{"compound": "monoclinic NiMnIn₂O₆", "space_group": "#14", "method": "r2SCAN+U", "density [g/cm³]": 7.00, "energy above competing phases [meV/atom]": 43}
{"compound": "tetragonal KCo₂Se₂", "space_group": "#139", "method": "r2SCAN", "density [g/cm³]": 5.02, "cohesive energy [eV/atom]": 3.68, "states at Fermi level [per eV per atom]": 0.42}